We ran DFT (r2SCAN) on Fr2KPdF6 (space group I4/mmm) and found that its volume is 19.7 Å³ per atom.